According to r2SCAN shifted to the HSE06 gap, YTa3O9 (space group P21/m) has a refractive index (589 nm, 23° from c) of 2.13, an index of refraction at 26° to the a-axis for a wavelength of 589 nm of 2.19 and a refractive index along the b axis at 589 nm of 2.22.

According to r2SCAN shifted to the HSE06 gap, O$_{10}$P$_{2}$PuRa$_{2}$ (space group C2/m) has a n (λ = 589 nm, E nearly ⊥ bc) of 1.77, a refractive index along the b axis at 589 nm of 1.79 and a refractive index (589 nm, 5° from c) of 1.85.